Computed values

r2SCAN run on Ga1 O4 P1 [P21, monoclinic] finished: P–O nearest-neighbor distance = 1.52 Å, Ga–O nearest-neighbor distance = 1.80 Å
r2SCAN run on O5 Ru2 [C2/m, monoclinic] finished: vibrational contribution to the free energy at 50 K = 74 meV atom⁻¹, vibrational contribution to the free energy at 100 K = 73 meV atom⁻¹, vibrational contribution to the free energy at 200 K = 66 meV atom⁻¹, vibrational contribution to the free energy at 298 K = 52 meV atom⁻¹, vibrational contribution to the free energy at 600 K = -24 meV atom⁻¹, vibrational contribution to the free energy at 1000 K = -180 meV atom⁻¹
r2SCAN run on 4H-SiC [P63mc, hexagonal], As-for-Si substitution complexed with a Cl-for-C substitution (AsSi–ClC) finished: (3+/2+) triple donor level above the valence band = 0.49 eV, (2+/1+) double donor level above the valence band = 1.78 eV, (1+/0) donor level above the valence band = 2.11 eV, (0/1−) acceptor level above the valence band = 2.62 eV
r²SCAN+rVV10 run on Rb2LiCmCl6 [Fm-3m] finished: net magnetic moment = 7 μB per formula unit, spontaneous magnetization = 0.29 T
r²SCAN+rVV10 run on Br1 I1 Pb1 [Pnma, orthorhombic] finished: mh* along c = 0.59 m_0, hole effective mass along the b axis = 0.79 m_0, a-axis hole mass mh,a = 0.99 m_0
r²SCAN+U run on Li2PuMo2O10 [P-1] finished: ⟨V_Bader⟩(Li) = 3.3 Å^3, ⟨V_Bader⟩(Pu) = 14.7 Å^3, ⟨V_Bader⟩(Mo) = 10.8 Å^3, ⟨V_Bader⟩(O) = 18.0 Å^3
r2SCAN run on C7 Mo2 Y5 [Cmmm, orthorhombic] finished: modulus of elasticity in shear = 82.4 GPa, tensile modulus = 209 GPa, Poisson's ratio ν = 0.27, density ρ = 5.85 g/cc, bulk modulus of elasticity = 148 GPa, universal elastic anisotropy index = 1.1
r2SCAN run on Mo1 O12 Y6 [R-3, rhombohedral] finished: 11 component of the elastic stiffness tensor in Voigt notation = 245 GPa, 12 component of the elastic stiffness tensor in Voigt notation = 123 GPa, 13 component of the elastic stiffness tensor in Voigt notation = 97.1 GPa, 33 component of the elastic stiffness tensor in Voigt notation = 270 GPa, 44 component of the elastic stiffness tensor in Voigt notation = 77.8 GPa, 14 component of the elastic stiffness tensor in Voigt notation = -7.4 GPa